DFT results

Calculations on RuSi4P4 (space group P1) with r2SCAN+rVV10 yield a magnetic moment per formula unit of 0.00 μB.

With r2SCAN, we obtain for CoCsS2 (space group I-42d) a magnetic moment of 0.00 μB per formula unit.

With PBE, we obtain for GaSc3 (space group Pm-3m) a total spin moment of 1.29 μB/formula unit.

With r2SCAN, we obtain for PtCrZr2 (space group P4/mmm) a total magnetic moment per formula unit of 0.7 μB.

With r2SCAN, we obtain for MnTlP3O9 (space group Pnma) a net magnetic moment of 0.00 μB/formula unit.

With r2SCAN, we obtain for AlIrHf (space group Pnma) a magnetic moment of 0.00 μB/formula unit.

Calculations on U2PaNa3N6 (space group C2/m) with r2SCAN yield a magnetic moment per formula unit of 0.00 μB.

Calculations on CaGe3Te4 (space group Pm-3m) with r2SCAN+rVV10 yield a M_tot of 0.00 μB per formula unit.

With r2SCAN, we obtain for Ni4MoP (space group C2/m) a total spin moment per formula unit of 0.00 μB.

Calculations on Zr2PaLi3Se6 (space group C2/m) with r2SCAN yield a net magnetic moment of 0.00 μB per formula unit.

Calculations on VTiCoS4 (space group Imma) with r2SCAN yield a magnetic moment per formula unit of 0.00 μB.

Calculations on NiCs3SiO5 (space group Cc) with r2SCAN+U yield a net magnetic moment of 0.00 μB/formula unit.

Calculations on Al6Fe3MoSi2 (space group P4/nmm) with r2SCAN yield a magnetic moment of 0.00 μB/formula unit.

With r2SCAN, we obtain for Mo24W7Ge (space group Fm-3m) a magnetic moment of 0.00 μB per formula unit.

With r2SCAN+rVV10, we obtain for SnCr2Te5 (space group Cmcm) a magnetic moment per formula unit of 5.19 μB.

With r2SCAN, we obtain for lithium thiogermanate (space group P-1) a net moment of 0.00 μB/formula unit.

Calculations on Ba2VCrO6 (space group P4/mmm) with r2SCAN (remark: another spin order may be lower) yield a magnetic moment of 2.96 μB per formula unit.

Calculations on WScBa2O6 (space group R-3m) with r2SCAN+U yield a total spin moment of 0.00 μB per formula unit.

With r2SCAN, we obtain for Ta3C2 (space group R-3m) a magnetic moment of 0.00 μB/formula unit.

Calculations on V2MoO5 (space group C2/c) with r2SCAN+U yield a total magnetic moment per formula unit of 0.00 μB.

With r2SCAN, we obtain for Ca3IrO6 (space group Fm-3m) (remark: doubtful: the run may have ended in a false, metastable or unconverged electronic or spin state) a magnetic moment of 0.00 μB per formula unit.

With r2SCAN, we obtain for LiAgHgGeS4 (space group Pc) a M_tot of 0.00 μB per formula unit.

Calculations on ZrPdCu (space group I4mm) with r2SCAN+rVV10 yield a net moment of 0.00 μB/formula unit.

Calculations on AgCuPt2Mn4 (space group C222) with HSE06 (remark: not the ground state) yield a M_tot of 18.22 μB per formula unit.